## Y5Pd2Au (space group I4/mcm)
DFT-r2SCAN results
plasma frequency: 2.00 eV
rms electron group velocity at EF: 2.14 ×10⁵ m/s
ρ0λ product: 28.8 ×10⁻¹⁶ Ω m²
smallest principal plasma frequency: 1.96 eV
maximum plasma frequency: 2.09 eV
resistivity scaling figure of merit ρλ for the best axis: 27.3 ×10⁻¹⁶ Ω m²

## Mg15Si (space group P-6m2)
DFT-r2SCAN results
plasma frequency: 4.94 eV
rms electron group velocity at EF: 7.28 ×10⁵ m/s
ρ0λ product: 15.5 ×10⁻¹⁶ Ω m²
smallest principal plasma frequency: 4.91 eV
maximum plasma frequency: 4.95 eV
resistivity scaling figure of merit ρλ for the best axis: 15.5 ×10⁻¹⁶ Ω m²

## Mg3Ir4Ga4 (space group Immm)
DFT-r2SCAN results
plasma frequency: 4.04 eV
rms electron group velocity at EF: 5.53 ×10⁵ m/s
ρ0λ product: 17.5 ×10⁻¹⁶ Ω m²
smallest principal plasma frequency: 3.57 eV
maximum plasma frequency: 4.28 eV
resistivity scaling figure of merit ρλ for the best axis: 15.6 ×10⁻¹⁶ Ω m²

## Ba2MgAu3Al4 (space group P-4m2)
DFT-r2SCAN results
plasma frequency: 3.97 eV
rms electron group velocity at EF: 4.98 ×10⁵ m/s
ρ0λ product: 16.3 ×10⁻¹⁶ Ω m²
smallest principal plasma frequency: 2.90 eV
maximum plasma frequency: 4.41 eV
resistivity scaling figure of merit ρλ for the best axis: 12.9 ×10⁻¹⁶ Ω m²

## Cs3Cu8Se6 (space group C2/m)
DFT-r2SCAN results
plasma frequency: 1.42 eV
rms electron group velocity at EF: 2.29 ×10⁵ m/s
ρ0λ product: 59.3 ×10⁻¹⁶ Ω m²
smallest principal plasma frequency: 0.39 eV
maximum plasma frequency: 2.04 eV
resistivity scaling figure of merit ρλ for the best axis: 30.8 ×10⁻¹⁶ Ω m²

## Cu5AuGe (space group Cmmm)
DFT-r2SCAN results
plasma frequency: 6.37 eV
rms electron group velocity at EF: 7.83 ×10⁵ m/s
ρ0λ product: 10.0 ×10⁻¹⁶ Ω m²
smallest principal plasma frequency: 5.77 eV
maximum plasma frequency: 7.31 eV
resistivity scaling figure of merit ρλ for the best axis: 7.63 ×10⁻¹⁶ Ω m²

## Ti2Cu (space group I4/mmm)
DFT-r2SCAN results
plasma frequency: 3.50 eV
rms electron group velocity at EF: 3.95 ×10⁵ m/s
ρ0λ product: 17.1 ×10⁻¹⁶ Ω m²
smallest principal plasma frequency: 3.13 eV
maximum plasma frequency: 3.67 eV
resistivity scaling figure of merit ρλ for the best axis: 15.2 ×10⁻¹⁶ Ω m²

## BaIrZn2Al (space group P4/mmm)
DFT-r2SCAN results
plasma frequency: 3.10 eV
rms electron group velocity at EF: 5.73 ×10⁵ m/s
ρ0λ product: 33.9 ×10⁻¹⁶ Ω m²
smallest principal plasma frequency: 2.92 eV
maximum plasma frequency: 3.43 eV
resistivity scaling figure of merit ρλ for the best axis: 28.9 ×10⁻¹⁶ Ω m²

## ScPd3Au3 (space group R-3)
DFT-r2SCAN results
plasma frequency: 3.70 eV
rms electron group velocity at EF: 4.37 ×10⁵ m/s
ρ0λ product: 16.7 ×10⁻¹⁶ Ω m²
smallest principal plasma frequency: 3.68 eV
maximum plasma frequency: 3.70 eV
resistivity scaling figure of merit ρλ for the best axis: 16.7 ×10⁻¹⁶ Ω m²

## LaPdBeN (space group P4/nmm)
DFT-r2SCAN results
plasma frequency: 4.64 eV
rms electron group velocity at EF: 7.20 ×10⁵ m/s
ρ0λ product: 17.1 ×10⁻¹⁶ Ω m²
smallest principal plasma frequency: 4.10 eV
maximum plasma frequency: 4.89 eV
resistivity scaling figure of merit ρλ for the best axis: 15.6 ×10⁻¹⁶ Ω m²

## MgNi5B2 (space group Immm)
DFT-r2SCAN results
plasma frequency: 4.38 eV
rms electron group velocity at EF: 4.11 ×10⁵ m/s
ρ0λ product: 12.0 ×10⁻¹⁶ Ω m²
smallest principal plasma frequency: 3.54 eV
maximum plasma frequency: 5.20 eV
resistivity scaling figure of merit ρλ for the best axis: 9.42 ×10⁻¹⁶ Ω m²

## Sr2Ca3Zn2 (space group C2/m)
DFT-r2SCAN results
plasma frequency: 2.72 eV
rms electron group velocity at EF: 3.82 ×10⁵ m/s
ρ0λ product: 28.6 ×10⁻¹⁶ Ω m²
smallest principal plasma frequency: 1.86 eV
maximum plasma frequency: 3.26 eV
resistivity scaling figure of merit ρλ for the best axis: 21.0 ×10⁻¹⁶ Ω m²

## YMg2Sn3 (space group Cmmm)
DFT-r2SCAN results
plasma frequency: 6.15 eV
rms electron group velocity at EF: 9.56 ×10⁵ m/s
ρ0λ product: 13.1 ×10⁻¹⁶ Ω m²
smallest principal plasma frequency: 5.16 eV
maximum plasma frequency: 6.65 eV
resistivity scaling figure of merit ρλ for the best axis: 11.8 ×10⁻¹⁶ Ω m²

## Zr3Ir6Si5 (space group Pmmn)
DFT-r2SCAN results
plasma frequency: 1.90 eV
rms electron group velocity at EF: 2.23 ×10⁵ m/s
ρ0λ product: 34.4 ×10⁻¹⁶ Ω m²
smallest principal plasma frequency: 1.81 eV
maximum plasma frequency: 2.04 eV
resistivity scaling figure of merit ρλ for the best axis: 32.8 ×10⁻¹⁶ Ω m²

## MoCoP2 (space group Pnma)
DFT-r2SCAN results
plasma frequency: 2.80 eV
rms electron group velocity at EF: 3.90 ×10⁵ m/s
ρ0λ product: 26.9 ×10⁻¹⁶ Ω m²
smallest principal plasma frequency: 2.30 eV
maximum plasma frequency: 3.47 eV
resistivity scaling figure of merit ρλ for the best axis: 18.8 ×10⁻¹⁶ Ω m²

## Y2CoPt3Ga4 (space group P-4m2)
DFT-r2SCAN results
plasma frequency: 3.56 eV
rms electron group velocity at EF: 3.92 ×10⁵ m/s
ρ0λ product: 16.5 ×10⁻¹⁶ Ω m²
smallest principal plasma frequency: 3.04 eV
maximum plasma frequency: 3.79 eV
resistivity scaling figure of merit ρλ for the best axis: 14.1 ×10⁻¹⁶ Ω m²

## Sc3Ni7Ga2 (space group R-3m)
DFT-r2SCAN results
plasma frequency: 3.30 eV
rms electron group velocity at EF: 2.82 ×10⁵ m/s
ρ0λ product: 13.7 ×10⁻¹⁶ Ω m²
smallest principal plasma frequency: 2.59 eV
maximum plasma frequency: 4.40 eV
resistivity scaling figure of merit ρλ for the best axis: 8.18 ×10⁻¹⁶ Ω m²

## HfNbSn4 (space group I4/mcm)
DFT-r2SCAN results
plasma frequency: 3.50 eV
rms electron group velocity at EF: 4.39 ×10⁵ m/s
ρ0λ product: 18.8 ×10⁻¹⁶ Ω m²
smallest principal plasma frequency: 2.91 eV
maximum plasma frequency: 4.46 eV
resistivity scaling figure of merit ρλ for the best axis: 11.6 ×10⁻¹⁶ Ω m²

## Y2ZrAl (space group Imm2)
DFT-r2SCAN results
plasma frequency: 3.11 eV
rms electron group velocity at EF: 3.72 ×10⁵ m/s
ρ0λ product: 19.7 ×10⁻¹⁶ Ω m²
smallest principal plasma frequency: 2.49 eV
maximum plasma frequency: 3.49 eV
resistivity scaling figure of merit ρλ for the best axis: 16.3 ×10⁻¹⁶ Ω m²

## Sr2AgSi (space group R3m)
r2SCAN+rVV10 results
plasma frequency: 2.58 eV
rms electron group velocity at EF: 4.66 ×10⁵ m/s
ρ0λ product: 36.5 ×10⁻¹⁶ Ω m²
smallest principal plasma frequency: 1.96 eV
maximum plasma frequency: 2.84 eV
resistivity scaling figure of merit ρλ for the best axis: 31.1 ×10⁻¹⁶ Ω m²

## La2MgIr3Sb4 (space group P-4m2)
DFT-r2SCAN results
plasma frequency: 3.78 eV
rms electron group velocity at EF: 6.16 ×10⁵ m/s
ρ0λ product: 22.0 ×10⁻¹⁶ Ω m²
smallest principal plasma frequency: 2.61 eV
maximum plasma frequency: 4.24 eV
resistivity scaling figure of merit ρλ for the best axis: 18.0 ×10⁻¹⁶ Ω m²

## PtIn4 (space group P4/mmm)
DFT-r2SCAN results
plasma frequency: 6.88 eV
rms electron group velocity at EF: 10.3 ×10⁵ m/s
ρ0λ product: 11.3 ×10⁻¹⁶ Ω m²
smallest principal plasma frequency: 6.75 eV
maximum plasma frequency: 7.12 eV
resistivity scaling figure of merit ρλ for the best axis: 10.8 ×10⁻¹⁶ Ω m²

## Sc5Zr5Bi6 (space group Amm2)
DFT-r2SCAN results
plasma frequency: 2.71 eV
rms electron group velocity at EF: 3.47 ×10⁵ m/s
ρ0λ product: 25.5 ×10⁻¹⁶ Ω m²
smallest principal plasma frequency: 2.02 eV
maximum plasma frequency: 3.63 eV
resistivity scaling figure of merit ρλ for the best axis: 16.1 ×10⁻¹⁶ Ω m²

## HfPd2Si2 (space group I4/mmm)
DFT-r2SCAN results
plasma frequency: 5.69 eV
rms electron group velocity at EF: 6.83 ×10⁵ m/s
ρ0λ product: 10.9 ×10⁻¹⁶ Ω m²
smallest principal plasma frequency: 4.89 eV
maximum plasma frequency: 7.03 eV
resistivity scaling figure of merit ρλ for the best axis: 7.95 ×10⁻¹⁶ Ω m²

## AuSn5P4 (space group I4/mmm)
DFT-r2SCAN results
plasma frequency: 6.72 eV
rms electron group velocity at EF: 9.70 ×10⁵ m/s
ρ0λ product: 11.4 ×10⁻¹⁶ Ω m²
smallest principal plasma frequency: 4.58 eV
maximum plasma frequency: 7.57 eV
resistivity scaling figure of merit ρλ for the best axis: 9.10 ×10⁻¹⁶ Ω m²

## CrMnFe14 (space group Cmmm)
DFT-r2SCAN results
plasma frequency: 4.36 eV
rms electron group velocity at EF: 3.62 ×10⁵ m/s
ρ0λ product: 11.7 ×10⁻¹⁶ Ω m²
smallest principal plasma frequency: 4.18 eV
maximum plasma frequency: 4.51 eV
resistivity scaling figure of merit ρλ for the best axis: 9.91 ×10⁻¹⁶ Ω m²

## LaNiIr (space group C2/m)
DFT-r2SCAN results
plasma frequency: 2.84 eV
rms electron group velocity at EF: 3.75 ×10⁵ m/s
ρ0λ product: 25.1 ×10⁻¹⁶ Ω m²
smallest principal plasma frequency: 1.98 eV
maximum plasma frequency: 3.35 eV
resistivity scaling figure of merit ρλ for the best axis: 18.0 ×10⁻¹⁶ Ω m²

## BaSrAuSi3 (space group Fmmm)
DFT-r2SCAN results
plasma frequency: 1.59 eV
rms electron group velocity at EF: 4.36 ×10⁵ m/s
ρ0λ product: 86.4 ×10⁻¹⁶ Ω m²
smallest principal plasma frequency: 1.23 eV
maximum plasma frequency: 1.75 eV
resistivity scaling figure of merit ρλ for the best axis: 69.2 ×10⁻¹⁶ Ω m²

## Ti2NbZn3 (space group P4/mmm)
DFT-r2SCAN results
plasma frequency: 4.69 eV
rms electron group velocity at EF: 5.22 ×10⁵ m/s
ρ0λ product: 12.2 ×10⁻¹⁶ Ω m²
smallest principal plasma frequency: 3.08 eV
maximum plasma frequency: 5.31 eV
resistivity scaling figure of merit ρλ for the best axis: 9.54 ×10⁻¹⁶ Ω m²

## LaIn2Pb (space group P4/mmm)
DFT-r2SCAN results
plasma frequency: 6.33 eV
rms electron group velocity at EF: 9.28 ×10⁵ m/s
ρ0λ product: 12.3 ×10⁻¹⁶ Ω m²
smallest principal plasma frequency: 6.22 eV
maximum plasma frequency: 6.55 eV
resistivity scaling figure of merit ρλ for the best axis: 11.6 ×10⁻¹⁶ Ω m²

## AgCuCr4Se8 (space group F-43m)
DFT-r2SCAN results
plasma frequency: 2.10 eV
rms electron group velocity at EF: 3.01 ×10⁵ m/s
ρ0λ product: 37.1 ×10⁻¹⁶ Ω m²
transport spin polarization: 12 %

## V2CrMn (space group P4/mmm)
DFT-r2SCAN results
plasma frequency: 5.13 eV
rms electron group velocity at EF: 4.84 ×10⁵ m/s
ρ0λ product: 10.3 ×10⁻¹⁶ Ω m²
smallest principal plasma frequency: 5.07 eV
maximum plasma frequency: 5.26 eV
resistivity scaling figure of merit ρλ for the best axis: 10.3 ×10⁻¹⁶ Ω m²